DFT results

compound & space group & system & functional & remark & result \\
\hline
SrYAuTe$_3$ (strontium yttrium gold telluride) & P2$_1$/m & electrons & r2SCAN with spin–orbit coupling & The undoped crystal's own electrons and holes change the coefficient by 10 μV/K or more up to 10¹⁸ per cm³ at 600 K and up to 10¹⁹ at 900 K, and the second set's often at heavier doping and lower temperature too. Those values hang on the gap, and on giving electrons and holes the same relaxation time. r2SCAN usually makes a gap too narrow. HSE06 gives these bands a gap of 0.79 eV & Seebeck coefficient at 300 K (doping 1e+18 per cm³) -392 μV/K; Seebeck coefficient at 300 K (doping 1e+19 per cm³) -203 μV/K; Seebeck coefficient at 300 K (doping 1e+20 per cm³) -67 μV/K \\
Sb$_2$Se$_3$ (antimony(III) selenide) & R$\bar{3}$c & holes & HSE06 with spin–orbit coupling & - & Seebeck coefficient at 300 K (doping 1e+18 per cm³) 332 μV/K; Seebeck coefficient at 300 K (doping 1e+19 per cm³) 155 μV/K; Seebeck coefficient at 300 K (doping 1e+20 per cm³) 40 μV/K \\
Sc$_2$SiS & R$\bar{3}$m & electrons & HSE06 with spin–orbit coupling & - & Seebeck coefficient at 300 K (doping 1e+18 per cm³) -4 μV/K; Seebeck coefficient at 300 K (doping 1e+19 per cm³) -4 μV/K; Seebeck coefficient at 300 K (doping 1e+20 per cm³) -4 μV/K; Seebeck coefficient at 300 K (doping 1e+21 per cm³) -6 μV/K \\
PrAlH$_6$ (praseodymium aluminum hydride) & R$\bar{3}$m & holes & DFT-HSE06 & - & Seebeck coefficient at 300 K (doping 1e+18 per cm³) 591 μV/K; Seebeck coefficient at 300 K (doping 1e+19 per cm³) 394 μV/K; Seebeck coefficient at 300 K (doping 1e+20 per cm³) 204 μV/K; Seebeck coefficient at 300 K (doping 1e+21 per cm³) 82 μV/K \\
SiNF & Pmn2$_1$ & holes & r2SCAN with spin–orbit coupling & - & Seebeck coefficient at 300 K (doping 1e+18 per cm³) 602 μV/K; Seebeck coefficient at 300 K (doping 1e+19 per cm³) 405 μV/K; Seebeck coefficient at 300 K (doping 1e+20 per cm³) 215 μV/K; Seebeck coefficient at 300 K (doping 1e+21 per cm³) 76 μV/K \\
LiB$_6$C & Amm2 & electrons & HSE06 with spin–orbit coupling & - & Seebeck coefficient at 300 K (doping 1e+18 per cm³) -350 μV/K; Seebeck coefficient at 300 K (doping 1e+19 per cm³) -165 μV/K; Seebeck coefficient at 300 K (doping 1e+20 per cm³) -46 μV/K \\
Sb2Te2S & R-3m & electrons & r2SCAN with spin–orbit coupling & The undoped crystal's own electrons and holes change the coefficient by 10 μV/K or more up to 10¹⁸ per cm³ at 300 K, up to 10¹⁹ at 600 K and up to 10¹⁹ at 900 K, and the second set's often at heavier doping and lower temperature too. Those values hang on the gap, and on giving electrons and holes the same relaxation time. r2SCAN usually makes a gap too narrow. HSE06 gives these bands a gap of 0.15 eV & Seebeck coefficient at 300 K (doping 1e+18 per cm³) -154 μV/K; Seebeck coefficient at 300 K (doping 1e+19 per cm³) -95 μV/K; Seebeck coefficient at 300 K (doping 1e+20 per cm³) -53 μV/K \\
Hf$_3$TiO$_8$ (hafnium titanium oxide) & P$\bar{1}$ & holes & r2SCAN with spin–orbit coupling & - & Seebeck coefficient at 300 K (doping 1e+18 per cm³) 690 μV/K; Seebeck coefficient at 300 K (doping 1e+19 per cm³) 492 μV/K; Seebeck coefficient at 300 K (doping 1e+20 per cm³) 296 μV/K; Seebeck coefficient at 300 K (doping 1e+21 per cm³) 112 μV/K \\